| compound | symmetry | functional | σ/τ at zero doping and T = 300 K [×10¹⁸ per Ω m s] | σ/τ at zero doping and T = 600 K [×10¹⁸ per Ω m s] | σ/τ at zero doping and T = 900 K [×10¹⁸ per Ω m s] |
|---|---|---|---|---|---|
| Bi4Te5S | Cm | HSE06 with spin–orbit coupling | 0.62 | 2.8 | 5.7 |